r2SCAN meta-GGA run on WAl12 (Im-3) finished: ρ(300 K) = 24.0 micro-ohm cm
r2SCAN meta-GGA run on HfTaNb4N6 (P-6m2) finished: ρ(300 K) = 35.2 micro-ohm cm
r2SCAN meta-GGA run on MgZr4Zn (P4/mmm) finished: ρ(300 K) = 66.1 micro-ohm cm
GGA-PBEsol run on Mo4ZnAlC2 (P-6m2) finished: ρ(300 K) = 17.9 micro-ohm cm
PBEsol+SOC run on Y3Ir2In3 (P-62m) finished: ρ(300 K) = 66.0 micro-ohm cm
GGA-PBEsol run on ZrNbCB (P4/mmm) finished: ρ(300 K) = 28.5 micro-ohm cm
r2SCAN meta-GGA run on Mo2Zn9Ga3 (P-3m1) finished: ρ(300 K) = 26.0 micro-ohm cm
r2SCAN meta-GGA run on Mg3HfIr4 (P4/mmm) finished: ρ(300 K) = 4.3 micro-ohm cm
r2SCAN meta-GGA run on Ti3In (I4/mmm) finished: ρ(300 K) = 37.5 micro-ohm cm
r2SCAN meta-GGA run on BaZnSi3 (I4mm) finished: ρ(300 K) = 20.8 micro-ohm cm
r2SCAN meta-GGA run on BaSrZnAl (R3m) finished: ρ(300 K) = 99.0 micro-ohm cm
r2SCAN meta-GGA run on Sc4Rh7Ge6 (Im-3m) finished: ρ(300 K) = 42.6 micro-ohm cm